Within DFT-r2SCAN, La3NiSn3Ge2 (lanthanum nickel tin germanide) (P-62m, No. 189) is found to have a permittivity at 633 nm (ε1) of 0.69 and a permittivity at 633 nm (ε2) of 26. Within DFT-r2SCAN, TaPd5P (tantalum palladium phosphide) (P4/mmm, No. 123) is found to have a permittivity at 633 nm (ε1) of 2.3 and a permittivity at 633 nm (ε2) of 34. the Pd-Cu-Au compound PdCu3Au4 (P4/mmm, No. 123) was studied in DFT-r2SCAN, where its permittivity at 633 nm (ε1) equals -11 and its permittivity at 633 nm (ε2) equals 11. Mg4Sn3 (Immm) was studied in DFT-r2SCAN, where its permittivity at 633 nm (ε1) equals -3.3 and its permittivity at 633 nm (ε2) equals 26. Within DFT-r2SCAN, the Ir-Ag-Ga compound IrAg2Ga8 (C2/m, No. 12) is found to have a permittivity at 633 nm (ε1) of -2.3 and a permittivity at 633 nm (ε2) of 37. Within DFT-r2SCAN, the Hf-Ti-Co-Cu compound HfTiCoCu (F-43m, No. 216) is found to have a permittivity at 633 nm (ε1) of 0.05 and a permittivity at 633 nm (ε2) of 13. Within DFT-r2SCAN, the Hf-V-Pd compound HfVPd6 (P4/mmm, No. 123) is found to have a permittivity at 633 nm (ε1) of 19 and a permittivity at 633 nm (ε2) of 39. NbSn (Cmcm) was studied in DFT-r2SCAN, where its permittivity at 633 nm (ε1) equals 5.5 and its permittivity at 633 nm (ε2) equals 24. Y8CAs3S3 (R-3m) was studied in DFT-r2SCAN, where its permittivity at 633 nm (ε1) equals 4.2 and its permittivity at 633 nm (ε2) equals 3.1. Within DFT-r2SCAN, the Ca-In-Ga compound CaIn2Ga (P4/mmm, No. 123) is found to have a permittivity at 633 nm (ε1) of -27 and a permittivity at 633 nm (ε2) of 16. Within DFT-r2SCAN, Hf3Nb3Al2 (Pmmm) is found to have a permittivity at 633 nm (ε1) of 1.4 and a permittivity at 633 nm (ε2) of 26. Within DFT-r2SCAN, the Ba-Zn-Sn compound Ba2Zn2Sn3 (Cmcm, No. 63) is found to have a permittivity at 633 nm (ε1) of -0.52 and a permittivity at 633 nm (ε2) of 26. Within DFT-r2SCAN, ZrMo3B2C2 (Amm2) is found to have a permittivity at 633 nm (ε1) of 3.1 and a permittivity at 633 nm (ε2) of 21. Within DFT-r2SCAN, the Ba-Ni-Sn compound BaNiSn2 (Cmmm, No. 65) is found to have a permittivity at 633 nm (ε1) of -0.81 and a permittivity at 633 nm (ε2) of 12. the Cr-Rh-Pt compound CrRh5Pt2 (I4/mmm, No. 139) was studied in DFT-r2SCAN, where its permittivity at 633 nm (ε1) equals -27 and its permittivity at 633 nm (ε2) equals 36. Within DFT-r2SCAN, the Sr-Pd-Au compound Sr2Pd3Au4 (Fmmm, No. 69) is found to have a permittivity at 633 nm (ε1) of -2.2 and a permittivity at 633 nm (ε2) of 19. Within DFT-r2SCAN, CePt (Cmcm) is found to have a permittivity at 633 nm (ε1) of 7.1 and a permittivity at 633 nm (ε2) of 13. AgPtBr2F4 (C2/m, No. 12) was studied in DFT-r2SCAN, where its permittivity at 633 nm (ε1) equals 3.6 and its permittivity at 633 nm (ε2) equals 2.7. Within r2SCAN+rVV10, TiMo2Se4S2 (P3m1, No. 156) is found to have a permittivity at 633 nm (ε1) of 15 and a permittivity at 633 nm (ε2) of 5.9. the La-Ir-Ga compound La2IrGa3 (Cm, No. 8) was studied in DFT-r2SCAN, where its permittivity at 633 nm (ε1) equals -0.81 and its permittivity at 633 nm (ε2) equals 19. the Ca-Mg-Zn compound CaMg3Zn (P2_1/m, No. 11) was studied in DFT-r2SCAN, where its permittivity at 633 nm (ε1) equals -18 and its permittivity at 633 nm (ε2) equals 16. Within DFT-r2SCAN, the Ba-Au-In compound Ba3AuIn (Fmmm, No. 69) is found to have a permittivity at 633 nm (ε1) of -3.0 and a permittivity at 633 nm (ε2) of 11. Within DFT-r2SCAN, the Mg-Ir-Pd-In compound Mg3Ir2PdIn3 (P-62m, No. 189) is found to have a permittivity at 633 nm (ε1) of -7.4 and a permittivity at 633 nm (ε2) of 12. D022 zirconium trialuminide was studied in DFT-r2SCAN, where its permittivity at 633 nm (ε1) equals 12 and its permittivity at 633 nm (ε2) equals 18.